DFT results

When MgMo2N3 (P63/mmc, hexagonal) is calculated with anisotropic Eliashberg theory in r2SCAN, the superconducting transition temperature from anisotropic Eliashberg theory with the r2SCAN functional is 0.6 K.

We ran anisotropic Eliashberg theory in r2SCAN on HoYRu2B4 (Amm2) and found that its superconducting transition temperature from anisotropic Eliashberg theory with the r2SCAN functional is 14.2 K.